[r²SCAN with HSE06 band edges] Ga₃InN₄ in #8, vacancy on the N sublattice, site 2a at 0.43 0 0.74, in equilibrium with the phases into which the crystal would decompose (remark: further charges may be stable): E_form at the VBM (q = +1) = -0.41 eV, E_form at the VBM (q = 0) = 1.75 eV
[PBEsol] Al₅NiPt₂Ru₂ in #123: K0 = 202 GPa